Simulation summary

According to optB86b-vdW, Pd2MnGa in Fm-3m, no. 225 (at 20 GPa) has a computed band-gap energy of 0.00 eV.
At the r²SCAN+rVV10 level, the Rh(001)/MgF2(101) (rutile type) interface (remark: this method failed a lab check: a work of adhesion's change between two substrates) shows an interfacial cleavage energy of 0.740 J m⁻², an effective work of adhesion min(W_sep, 2γ_metal) of 0.745 J m⁻² and an equilibrium wetting angle θ_eq of 139 deg.
At the r²SCAN+rVV10 level, AlYSiBOx glass (Al:Y:Si:B = 54:24:17:5) (remark: a learned potential made the glass) shows a minimum thermal conductivity κ_min at 300 K from the Cahill model of 1.2 W/m-K, a glass-limit thermal conductivity from Cahill's formula for T ≫ Θ_D of 1.4 W/m-K, a longitudinal sound velocity v_l of 6.54 km/s and a shear sound velocity of 3.54 km/s.
At the r2SCAN level, the Ti2P3(10-11) surface in P63/mmc, no. 194 shows a surface energy per unit area of 1.08 J m⁻².